- WSe2 in No. 187: r2SCAN (remark: signs depend on the cell's orientation) second-harmonic coefficient (d22) 9.93 pm/V
- VMoAu in C2/m: r2SCAN field gradient Vzz (V) -1.47 ×10²¹ V/m², field gradient's asymmetry (V) 0.85, quadrupole coupling size (V) 1.85 MHz, highest NQR line (V) 0.366 MHz, field gradient Vzz (Mo) -1.60 ×10²¹ V/m²
- Y8AsTe4Se3 in R-3m: r2SCAN+rVV10 unscreened plasma energy of free electrons 3.12 eV, least unscreened plasma energy over polarisations 2.27 eV, lowest plasmon 16.31 eV, plasmonic quality −ε1/ε2 at 633 nm 0.45, sunlight absorbed by an opaque piece 50 %, daylight through a 10 nm film 62 %
- Sc2GaF9 in No. 164: r2SCAN mean Bader charge (Sc) 2.29 e, mean Bader charge (Ga) 2.25 e, mean Bader charge (F) -0.76 e
- Ag2GaAlS4 in No. 82, H_{i}: r2SCAN with HSE06 band edges emission width at 300 K (hole capture at charge -1) 0.50 eV
- PtRhTe6 in R-3: r2SCAN+rVV10 states at the Fermi level per eV per atom of its element (Pt 5d) 0.22, states at the Fermi level per eV per atom of its element (Rh 4d) 0.36, states at the Fermi level per eV per atom of its element (Te 5s) 0.026, states at the Fermi level per eV per atom of its element (Te 5p) 0.42
- ZrVAl6 in No. 123: r2SCAN site moments (V) 0.19 μB
- SrNiRuGa2 in No. 119: r2SCAN reflectance (450 nm) 48 %, reflectance (550 nm) 52 %, reflectance (633 nm) 54 %, reflectance (650 nm) 55 %
- YbNi2F8 in No. 5: r2SCAN+U shifted to the HSE06 gap calculated onset above band gap 0.02 eV, onset of direct absorption at 10 per μm 2.82 eV, direct absorption at 589 nm 1.7 per μm, efficiency of an ideal solar cell 0.5 μm thick by direct absorption 18.8 %
- Ba2Y2O5 in No. 12, Ho_{Y}, in the growth that favours it most: r2SCAN with HSE06 band edges formation energy with Fermi level at valence band top (charge 0) 0.13 eV
- Mg30NiVO32 in P4/mmm: r2SCAN+U energy above hull 16 meV/atom, density 3.76 g/cm³
- Ir2MnGa in No. 225: PBEsol plasma energy (carriers by spin, each) 2.7 eV, states at Fermi level (carriers by spin, each) 0.27 per eV per atom, electron phonon coupling lambda (carriers by spin, each) 0.38, transport electron phonon coupling (carriers by spin, each) 0.36
- CoIrZn6 in No. 25: r2SCAN sizes of spin moments (with spin-orbit coupling, Co) 1.38 μB
- CsTiPo2 in C2/c: HSE06 calculated least direct gap 1.79 eV, calculated band gap with spin-orbit coupling 1.77 eV
- Cs3AuGe4 in No. 59, -1.5% uniaxial strain along [010], other dimensions held: PBEsol (remark: doubtful) hole mass (harmonic mean over directions) 0.406 m_e
- RuCu7 in No. 225: PET-OMat-S (machine-learned potential) shear modulus (Hill average) 48.32 GPa, Young's modulus (Hill average) 131.3 GPa, elastic constant C11 184.3 GPa, elastic constant C12 139.5 GPa, elastic constant C44 80.34 GPa, Poisson's ratio (Hill average) 0.358
- ThIrAl in No. 189: r2SCAN volume 20.6 Å³ per atom
- Ca8Cr3N8 in No. 12: r2SCAN elastic constant (C44) 47.6 GPa, elastic constant (C55) 40.1 GPa, elastic constant (C66) 46.8 GPa, elastic constant (C15) 9.6 GPa, elastic constant (C25) -3.6 GPa, elastic constant (C35) 9.6 GPa
- Hf2TaPt9 in No. 123: r2SCAN mean Bader charge (Hf) 2.01 e, mean Bader charge (Ta) 1.80 e, mean Bader charge (Pt) -0.65 e
- RbK2OF in No. 11: r2SCAN + SOC valence spin splitting 0.00 meV, valence spin splitting coefficient α 0.00 eV Å, conduction spin splitting 0.00 meV, conduction spin splitting coefficient α 0.00 eV Å
- Ga2AsS4 in P4/nnc: HSE06 calculated least direct gap 2.96 eV, calculated band gap with spin-orbit coupling 2.80 eV
- La2Ru2Al in No. 71: r2SCAN wavelength (dip in reflectance) 630 nm, reflectance (dip in reflectance) 52 %
- RbPdInF6 in C2: r2SCAN + SOC valence spin splitting 0.00 meV, conduction spin splitting 2 meV
- NbMnGaC in No. 187: PBEsol formation energy -0.36 eV per atom